When Sn4SiGe5 in R3m is calculated with MACE-MPA-0 (machine-learned potential), the volume of the conventional unit cell (hexagonal axes) is 826.9 Å³ and the number of formula units Z is 3.

We ran vdW-DF-C09 on Ge2As2STe4 in R3m and found that its unit-cell volume (hexagonal axes, Z = 3) is 724.1 Å³.

We ran Stillinger-Weber (force field) on rhombohedral Cd5STe4 in No. 160 and found that its conventional cell volume (hexagonal axes) is 959.9 Å³ and its number of formula units Z is 3.

When monoclinic ZrNi3Si2 in No. 12 is calculated with HSE, the cell volume V (Z = 6) is 464.8 Å³.